DFT results

r2SCAN run on SrPt3As [P4mm, No. 99] finished: unscreened plasma energy of free electrons = 4.67 eV, least unscreened plasma energy over polarisations = 4.12 eV, lowest plasmon = 13.95 eV, plasmonic quality −ε1/ε2 at 633 nm = 0.33, sunlight absorbed by an opaque piece = 39 %, daylight through a 10 nm film = 26 %
r2SCAN run on NbVNiPt [Pmmm, No. 47] finished: unscreened plasma energy of free electrons = 5.75 eV, least unscreened plasma energy over polarisations = 5.68 eV, lowest plasmon = 14.19 eV, plasmonic quality −ε1/ε2 at 633 nm = 0.39, sunlight absorbed by an opaque piece = 35 %, daylight through a 10 nm film = 19 %
r2SCAN run on Dy2Ir3Ge5 [Ibam, No. 72] finished: unscreened plasma energy of free electrons = 2.58 eV, least unscreened plasma energy over polarisations = 2.50 eV, lowest plasmon = 18.21 eV, sunlight absorbed by an opaque piece = 52 %, daylight through a 10 nm film = 32 %, width of hyperbolic range = 0.00 eV
r2SCAN run on La6In5Sn [Cmmm] finished: unscreened plasma energy of free electrons = 2.94 eV, least unscreened plasma energy over polarisations = 2.83 eV, lowest plasmon = 11.66 eV, plasmonic quality −ε1/ε2 at 633 nm = 0.34, sunlight absorbed by an opaque piece = 38 %, daylight through a 10 nm film = 24 %